DFT results

Compound, Symmetry, Functional, Result
PbSnZnSe₃, #11, HSE, volume of the unit cell (12 atoms) 349.8 Å³; volume per atom 29.15 Å³
Ta₂VSiC₄, #156, r²SCAN, volume of the unit cell 99.20 Å³; number of atoms in the cell 8
HfZr₃C₂, #166, r²SCAN, volume of the unit cell (hexagonal axes) 619.2 Å³; number of formula units Z 6
zinc blende indium(III) phosphide, #216, rev-vdW-DF2, volume of the unit cell (8 atoms) 211.0 Å³
BaSrCa₂Zn, #123, PBEsol+D3(BJ), volume of the unit cell 201.7 Å³; number of formula units Z 1
Pb₃CdSn₂Te₆, #38, HSE, volume of the unit cell (24 atoms) 788.0 Å³
BeAl₂SiAs₄, #121, PET-OMat-S (machine-learned potential), volume of the unit cell 343.5 Å³; number of formula units Z 2; volume per atom 21.47 Å³
Ta₂ZrC₃, #129, PET-OMat-S (machine-learned potential), volume of the unit cell 141.3 Å³; number of atoms in the cell 12
In₂Hf₂O₇, #12, SevenNet-l3i5+D3(BJ) (machine-learned potential), volume of the unit cell (22 atoms) 336.1 Å³
WTiSiC₃, #156, LAK, volume of the unit cell 74.13 Å³; number of atoms in the cell 6
C₈H₂Ag₅N₅O₉, #2, r2SCAN+rVV10, volume of the unit cell 689.0 Å³; number of formula units Z 2; volume per atom 11.88 Å³
Ni₅GaP, #123, r²SCAN, volume of the unit cell 78.76 Å³; number of formula units Z 1; volume per atom 11.25 Å³